{"compound": "Ti7TaN8", "space_group": "Fm-3m", "system": "dilute Te dopant", "method": "r²SCAN", "N-site substitutional solution enthalpy of Te [eV]": 7.25, "E_sol(Te_N) at the solubility limit [eV]": 7.71, "relaxation volume of Te on the N site [Å³]": 21.7}